- LiVO₃ (lithium metavanadate) (C2/c): a fit to the RPA's screening (on r2SCAN's bands) range-separation parameter μ 1.29 Å⁻¹
- sillimanite (Al₂SiO₅) (Pnma): a fit to the RPA's screening (on r2SCAN's bands) range-separation parameter μ 1.43 Å⁻¹